With DFT-PBEsol, we obtain for CrTiP (No. 189) a unit cell volume (Z = 3) of 111.6 Å³.

With DFT-r2SCAN, we obtain for SnCaN2 (No. 166) a cell volume V (hexagonal axes, Z = 3) of 156.7 Å³.

Calculations on Rb2PuSnTe4 (P2/m) with r2SCAN+rVV10 yield a volume of the unit cell (Z = 1) of 302.1 Å³.

Calculations on V2Ti3ZrC6 (No. 12) with DFT-PBEsol yield a unit cell volume of 239.3 Å³ and a number of formula units Z of 2.

With r2SCAN+rVV10, we obtain for In3HfMg2 (No. 65) a unit cell volume (Z = 2) of 254.6 Å³.

Calculations on polarite (PdBi) with SevenNet-l3i5 (machine-learned potential) yield a volume of the unit cell (Z = 16) of 704.0 Å³ and a volume per atom of 22.00 Å³.

With DFT-PBE, we obtain for Al2SbAs (No. 26) a unit-cell volume of 213.8 Å³ and a number of formula units Z of 2.

With PBE+U, we obtain for NiZn2Ta2O8 (C2/c) a cell volume V (52 atoms) of 599.6 Å³.

Calculations on GaNi2Mg (No. 221) with DFT-PBEsol yield a volume of the unit cell (16 atoms) of 203.2 Å³.

With DFT-r2SCAN, we obtain for TiHfGe4 (No. 38) a volume of the conventional unit cell of 203.5 Å³ and a number of atoms in the cell of 12.

With DFT-PBEsol, we obtain for Sn12Cu2LaSr (No. 139) a unit cell volume (32 atoms) of 862.9 Å³ and a volume per atom of 26.97 Å³.

With DFT-PBEsol, we obtain for Fe2Si (diiron silicide) (No. 189) a unit cell volume (Z = 3) of 100.4 Å³.

Calculations on Cr5TiSe6 (No. 162) with DFT-PBEsol (remark: doubtful) yield a unit cell volume (12 atoms) of 205.1 Å³ and a volume per atom of 17.09 Å³.

Calculations on GaAuSSe (No. 160) with DFT-PBE yield a unit-cell volume (hexagonal axes) of 231.4 Å³ and a number of atoms in the cell of 12.

With HSE06+D3(BJ), we obtain for N2S3O2 (No. 15) a unit cell volume of 484.1 Å³ and a number of formula units Z of 4.

With SevenNet-0 (machine-learned potential), we obtain for m-zirconium dioxide a cell volume of 146.6 Å³ and a number of atoms in the cell of 12.